Simulation summary

formula; space group; case; theory; result
TiSbS4; C2/m; -; r²SCAN+rVV10; "free-carrier plasma energy without interband screening 2.86 eV; smallest principal Drude plasma energy ħω_p 0.97 eV; lowest plasmon frequency 0.88 eV; onset of interband transitions 0.89 eV; width of the transparent window on the high-energy side of the plasmon 0.00 eV; solar energy absorption of an opaque layer 66 %"
Mg6Rh5Sn; Immm, orthorhombic; -; r2SCAN meta-GGA; "free-carrier plasma energy without interband screening 4.07 eV; smallest principal Drude plasma energy ħω_p 3.71 eV; lowest plasmon frequency 15.04 eV; negative of the ratio of the real to the imaginary part of the permittivity at 633 nm 0.66; solar energy absorption of an opaque layer 35 %; VLT (10 nm film) 30 %"
VMn6Ge; P4/mmm, tetragonal; -; r2SCAN meta-GGA; "shortest Mn–Mn bond length 2.63 Å; V–Mn nearest-neighbor distance 2.63 Å; Mn–Ge nearest-neighbor distance 2.68 Å"
YSc3O6; P2_1/m, monoclinic; 600 K; r2SCAN meta-GGA; "frequency below which phonons contribute 50% of κ_L 94 cm^-1; frequency below which phonons contribute 90% of κ_L 283 cm^-1"